Simulation summary

r2SCAN meta-GGA run on RhCrV4 (space group Cm) finished: net magnetic moment μ = 0.00 μB/atom